Crystal	Symmetry	Method	Result
Zr3Ir5	Cmmm	r²SCAN	unscreened intraband plasma energy 3.99 eV; lowest of the three principal unscreened plasma energies 3.80 eV; ħω of the lowest plasmon 13.29 eV; solar absorptance of an opaque sample 43 %; visible light transmission (VLT) through a 10 nm film 17 %; hyperbolic spectral bandwidth Δ(ħω) 0.00 eV
BaAgIn2Ge	Imm2	r²SCAN	unscreened intraband plasma energy 3.79 eV; lowest of the three principal unscreened plasma energies 2.79 eV; ħω of the lowest plasmon 11.15 eV; solar absorptance of an opaque sample 45 %; visible light transmission (VLT) through a 10 nm film 21 %; hyperbolic spectral bandwidth Δ(ħω) 0.07 eV
Hf3Ir2Sn3	P-62m	r²SCAN	unscreened intraband plasma energy 3.69 eV; lowest of the three principal unscreened plasma energies 3.27 eV; ħω of the lowest plasmon 15.78 eV; solar absorptance of an opaque sample 41 %; visible light transmission (VLT) through a 10 nm film 19 %; hyperbolic spectral bandwidth Δ(ħω) 0.00 eV
GeP	P-3m1	r2SCAN+rVV10	unscreened intraband plasma energy 2.91 eV; ħω of the lowest plasmon 18.23 eV; onset of interband transitions 0.65 eV; solar absorptance of an opaque sample 48 %; visible light transmission (VLT) through a 10 nm film 17 %; hyperbolic spectral bandwidth Δ(ħω) 0.00 eV
Sc4AgInGa2	R-3m	r²SCAN	unscreened intraband plasma energy 2.88 eV; lowest of the three principal unscreened plasma energies 2.73 eV; ħω of the lowest plasmon 13.08 eV; solar absorptance of an opaque sample 47 %; visible light transmission (VLT) through a 10 nm film 25 %; hyperbolic spectral bandwidth Δ(ħω) 0.00 eV
Pd6In2As	P-62m	r²SCAN	unscreened intraband plasma energy 4.72 eV; lowest of the three principal unscreened plasma energies 4.39 eV; LSPR quality factor −ε′/ε″ (λ = 633 nm) 0.16; solar absorptance of an opaque sample 41 %; visible light transmission (VLT) through a 10 nm film 23 %; hyperbolic spectral bandwidth Δ(ħω) 0.00 eV
Zr2ZnGa9	P4/mmm	r²SCAN	unscreened intraband plasma energy 5.97 eV; lowest of the three principal unscreened plasma energies 5.36 eV; ħω of the lowest plasmon 14.74 eV; LSPR quality factor −ε′/ε″ (λ = 633 nm) 0.49; solar absorptance of an opaque sample 25 %; visible light transmission (VLT) through a 10 nm film 12 %
La6Sb3P2Se	C2/m	r2SCAN+rVV10	unscreened intraband plasma energy 2.69 eV; lowest of the three principal unscreened plasma energies 2.54 eV; ħω of the lowest plasmon 0.75 eV; width Δ(ħω) of the transparency band above the plasmon 0.23 eV; solar absorptance of an opaque sample 66 %; visible light transmission (VLT) through a 10 nm film 47 %
Pt2Te3	R-3c	r2SCAN+rVV10	unscreened intraband plasma energy 3.84 eV; lowest of the three principal unscreened plasma energies 3.75 eV; ħω of the lowest plasmon 18.52 eV; solar absorptance of an opaque sample 40 %; visible light transmission (VLT) through a 10 nm film 24 %; hyperbolic spectral bandwidth Δ(ħω) 0.00 eV
MnPt5Sn	P4/mmm	r²SCAN	unscreened intraband plasma energy 5.28 eV; lowest of the three principal unscreened plasma energies 4.56 eV; ħω of the lowest plasmon 21.13 eV; LSPR quality factor −ε′/ε″ (λ = 633 nm) 0.16; solar absorptance of an opaque sample 35 %; visible light transmission (VLT) through a 10 nm film 15 %
Sc2TiRu2	Cmmm	r²SCAN	unscreened intraband plasma energy 3.93 eV; lowest of the three principal unscreened plasma energies 3.46 eV; ħω of the lowest plasmon 11.04 eV; solar absorptance of an opaque sample 47 %; visible light transmission (VLT) through a 10 nm film 18 %; hyperbolic spectral bandwidth Δ(ħω) 0.00 eV
CoRhAs	Pnma	r²SCAN	unscreened intraband plasma energy 2.75 eV; lowest of the three principal unscreened plasma energies 2.60 eV; solar absorptance of an opaque sample 48 %; visible light transmission (VLT) through a 10 nm film 24 %; average interband dielectric loss factor ε″ over the 800–2500 nm band 29
Sc6CuAg5	Immm	r²SCAN	unscreened intraband plasma energy 4.81 eV; lowest of the three principal unscreened plasma energies 4.71 eV; ħω of the lowest plasmon 11.32 eV; LSPR quality factor −ε′/ε″ (λ = 633 nm) 0.35; solar absorptance of an opaque sample 41 %; visible light transmission (VLT) through a 10 nm film 53 %
Cu13Zn3	P-6m2	r²SCAN	unscreened intraband plasma energy 7.73 eV; lowest of the three principal unscreened plasma energies 7.65 eV; ħω of the lowest plasmon 11.14 eV; LSPR quality factor −ε′/ε″ (λ = 633 nm) 2.2; solar absorptance of an opaque sample 19 %; visible light transmission (VLT) through a 10 nm film 37 %
TlNi2S2	I4/mmm	r²SCAN	unscreened intraband plasma energy 2.27 eV; lowest of the three principal unscreened plasma energies 0.95 eV; solar absorptance of an opaque sample 62 %; visible light transmission (VLT) through a 10 nm film 42 %; average interband dielectric loss factor ε″ over the 800–2500 nm band 14
YAu2Al3	P6/mmm	r²SCAN	unscreened intraband plasma energy 5.51 eV; lowest of the three principal unscreened plasma energies 5.15 eV; ħω of the lowest plasmon 13.13 eV; LSPR quality factor −ε′/ε″ (λ = 633 nm) 0.17; solar absorptance of an opaque sample 36 %; visible light transmission (VLT) through a 10 nm film 21 %